Simulation summary

Crystal & Space group & System & Functional & Remark & Result \\
\hline
MgGa2SiN4 & I-42m & holes & HSE06 + spin-orbit coupling & - & Seebeck coefficient at 300 K (doping 1e+18 per cm³) 576 μV/K; Seebeck coefficient at 300 K (doping 1e+19 per cm³) 380 μV/K; Seebeck coefficient at 300 K (doping 1e+20 per cm³) 204 μV/K; Seebeck coefficient at 300 K (doping 1e+21 per cm³) 133 μV/K \\
DyCuGe & P6₃mc, no. 186 & hole carriers & r2SCAN + spin-orbit coupling & The undoped crystal's own electrons and holes change the coefficient by 10 μV/K or more up to 10²¹ per cm³ at 300 K, up to 10²¹ at 600 K and up to 10²¹ at 900 K, and the second set's often at heavier doping and lower temperature too. Those values, of which some even have their sign reversed, hang on the overlap, and on giving electrons and holes the same relaxation time. r2SCAN can close a real gap. In the DFT code and without spin-orbit coupling, HSE06 gives these bands no gap & Seebeck coefficient at 300 K (doping 1e+18 per cm³) -17 μV/K; Seebeck coefficient at 300 K (doping 1e+19 per cm³) -17 μV/K; Seebeck coefficient at 300 K (doping 1e+20 per cm³) -17 μV/K; Seebeck coefficient at 300 K (doping 1e+21 per cm³) 5 μV/K \\
Al₂CS & I-42d, no. 122 & hole carriers & HSE06 + spin-orbit coupling & - & Seebeck coefficient at 300 K (doping 1e+18 per cm³) 617 μV/K; Seebeck coefficient at 300 K (doping 1e+19 per cm³) 420 μV/K; Seebeck coefficient at 300 K (doping 1e+20 per cm³) 230 μV/K; Seebeck coefficient at 300 K (doping 1e+21 per cm³) 95 μV/K \\
GeSi₇ & P-43m, no. 215 & hole carriers & r2SCAN + spin-orbit coupling & The undoped crystal's own electrons and holes change the coefficient by 10 μV/K or more up to 10¹⁸ per cm³ at 600 K and up to 10¹⁹ at 900 K, and the second set's often at heavier doping and lower temperature too. Those values hang on the gap, and on giving electrons and holes the same relaxation time. r2SCAN usually makes a gap too narrow. HSE06 gives these bands a gap of 0.94 eV & Seebeck coefficient at 300 K (doping 1e+18 per cm³) 487 μV/K; Seebeck coefficient at 300 K (doping 1e+19 per cm³) 295 μV/K; Seebeck coefficient at 300 K (doping 1e+20 per cm³) 133 μV/K; Seebeck coefficient at 300 K (doping 1e+21 per cm³) 34 μV/K \\
Ba₂Al₂O₅ & Imma, no. 74 & hole carriers & r2SCAN + spin-orbit coupling & - & Seebeck coefficient at 300 K (doping 1e+18 per cm³) 660 μV/K; Seebeck coefficient at 300 K (doping 1e+19 per cm³) 462 μV/K; Seebeck coefficient at 300 K (doping 1e+20 per cm³) 268 μV/K; Seebeck coefficient at 300 K (doping 1e+21 per cm³) 126 μV/K \\
fluorite-type RaF₂ & - & negative charge carriers (e⁻) & HSE06 + spin-orbit coupling & - & Seebeck coefficient at 300 K (doping 1e+18 per cm³) -384 μV/K; Seebeck coefficient at 300 K (doping 1e+19 per cm³) -195 μV/K; Seebeck coefficient at 300 K (doping 1e+20 per cm³) -59 μV/K \\
rock-salt SrTe & Fm-3m & electrons & HSE06 + spin-orbit coupling & - & Seebeck coefficient at 300 K (doping 1e+18 per cm³) -477 μV/K; Seebeck coefficient at 300 K (doping 1e+19 per cm³) -282 μV/K; Seebeck coefficient at 300 K (doping 1e+20 per cm³) -112 μV/K; Seebeck coefficient at 300 K (doping 1e+21 per cm³) -27 μV/K \\
C₂₀H₂₆O₁₆Zn₂ & P-1, no. 2 & negative charge carriers (e⁻) & HSE06 + spin-orbit coupling & - & Seebeck coefficient at 300 K (doping 1e+18 per cm³) -652 μV/K; Seebeck coefficient at 300 K (doping 1e+19 per cm³) -454 μV/K; Seebeck coefficient at 300 K (doping 1e+20 per cm³) -258 μV/K; Seebeck coefficient at 300 K (doping 1e+21 per cm³) -67 μV/K \\
Be₂GeSiN₄ & I-4, no. 82 & negative charge carriers (e⁻) & r2SCAN + spin-orbit coupling & - & Seebeck coefficient at 300 K (doping 1e+18 per cm³) -434 μV/K; Seebeck coefficient at 300 K (doping 1e+19 per cm³) -244 μV/K; Seebeck coefficient at 300 K (doping 1e+20 per cm³) -97 μV/K; Seebeck coefficient at 300 K (doping 1e+21 per cm³) -26 μV/K \\
AgAs₂ & P2₁/c, no. 14 & negative charge carriers (e⁻) & r2SCAN + spin-orbit coupling & The undoped crystal's own electrons and holes change the coefficient by 10 μV/K or more up to 10¹⁸ per cm³ at 600 K and up to 10¹⁹ at 900 K, and the second set's often at heavier doping and lower temperature too. Those values hang on the gap, and on giving electrons and holes the same relaxation time. r2SCAN usually makes a gap too narrow. HSE06 gives these bands a gap of 0.95 eV & Seebeck coefficient at 300 K (doping 1e+18 per cm³) -452 μV/K; Seebeck coefficient at 300 K (doping 1e+19 per cm³) -263 μV/K; Seebeck coefficient at 300 K (doping 1e+20 per cm³) -130 μV/K; Seebeck coefficient at 300 K (doping 1e+21 per cm³) -45 μV/K \\
Sn₃GeO₅ & P2₁, no. 4 & negative charge carriers (e⁻) & r2SCAN + spin-orbit coupling & - & Seebeck coefficient at 300 K (doping 1e+18 per cm³) -532 μV/K; Seebeck coefficient at 300 K (doping 1e+19 per cm³) -337 μV/K; Seebeck coefficient at 300 K (doping 1e+20 per cm³) -158 μV/K; Seebeck coefficient at 300 K (doping 1e+21 per cm³) -52 μV/K \\
CoAuSe₂ & R-3m, no. 166 & negative charge carriers (e⁻) & HSE06 + spin-orbit coupling & - & Seebeck coefficient at 300 K (doping 1e+18 per cm³) -553 μV/K; Seebeck coefficient at 300 K (doping 1e+19 per cm³) -357 μV/K; Seebeck coefficient at 300 K (doping 1e+20 per cm³) -171 μV/K; Seebeck coefficient at 300 K (doping 1e+21 per cm³) -55 μV/K \\
LuAl₃C₃ & P6₃/mmc, no. 194 & negative charge carriers (e⁻) & HSE06 + spin-orbit coupling & - & Seebeck coefficient at 300 K (doping 1e+18 per cm³) -470 μV/K; Seebeck coefficient at 300 K (doping 1e+19 per cm³) -275 μV/K; Seebeck coefficient at 300 K (doping 1e+20 per cm³) -107 μV/K; Seebeck coefficient at 300 K (doping 1e+21 per cm³) -31 μV/K \\
AgIn₂PSe₂ & I-4m2, no. 119 & negative charge carriers (e⁻) & r2SCAN + spin-orbit coupling & The undoped crystal's own electrons and holes change the coefficient by 10 μV/K or more up to 10¹⁸ per cm³ at 600 K and up to 10¹⁸ at 900 K, and the second set's often at heavier doping and lower temperature too. Those values hang on the gap, and on giving electrons and holes the same relaxation time. r2SCAN usually makes a gap too narrow. HSE06 gives these bands a gap of 0.81 eV & Seebeck coefficient at 300 K (doping 1e+18 per cm³) -160 μV/K; Seebeck coefficient at 300 K (doping 1e+19 per cm³) -54 μV/K \\
YCd₄O(BO₃)₃ & Cm, no. 8 & negative charge carriers (e⁻) & r2SCAN + spin-orbit coupling & - & Seebeck coefficient at 300 K (doping 1e+18 per cm³) -376 μV/K; Seebeck coefficient at 300 K (doping 1e+19 per cm³) -188 μV/K; Seebeck coefficient at 300 K (doping 1e+20 per cm³) -56 μV/K \\
CuInSeS & I2₁2₁2₁, no. 24 & negative charge carriers (e⁻) & HSE06 + spin-orbit coupling & - & Seebeck coefficient at 300 K (doping 1e+18 per cm³) -222 μV/K; Seebeck coefficient at 300 K (doping 1e+19 per cm³) -78 μV/K; Seebeck coefficient at 300 K (doping 1e+20 per cm³) -23 μV/K \\